DFT results

We ran r2SCAN on Rb$_{3}$ZnH$_{5}$ [I4/mcm, no. 140] and found that its electron effective mass in the ab plane is 1.1 m0 and its c-axis electron effective mass is 0.51 m0.
We ran r2SCAN on Y$_{2}$MoO$_{4}$(SeO$_{3}$)$_{2}$ [P$\bar{1}$, no. 2] and found that its conduction-band effective mass at 12° from the a axis is 5.3 m0 and its conduction-band effective mass 12° off the ac-plane normal is 9.5 m0.
We ran r²SCAN+U on Ra3Fe3TaSi2O14 [P321] and found that its electron effective mass in the ab plane is 18 m0 and its c-axis electron effective mass is 8.2 m0.
We ran r2SCAN on CuSn(BO$_{3}$)$_{2}$ [P$\bar{1}$, no. 2] and found that its conduction-band effective mass at 9° from the a axis is 11 m0 and its electron m* at 8° relative to [01$\bar{1}$] is 18 m0.
We ran r2SCAN on Ba$_{3}$H$_{5}$Cl [Cmcm, no. 63] and found that its b-axis electron effective mass is 1.3 m0, its electron effective mass along [100] is 1.4 m0 and its c-axis electron effective mass is 1.4 m0.
When Na$_{2}$CaPaS$_{4}$ [P2/m, no. 10] is calculated with r2SCAN, the b-axis electron effective mass is 2.2 m0, the electron m* at 6° relative to [101] is 4.0 m0 and the electron m* at 6° relative to [10$\bar{1}$] is 17 m0.
We ran r²SCAN+rVV10 on Sr$_{2}$PmPaS$_{6}$ [P2$_{1}$/c, no. 14] and found that its electron effective mass along [100] is 35 m0.
We ran r2SCAN on Sr2CeO4 [Pbam] and found that its c-axis electron effective mass is 13 m0.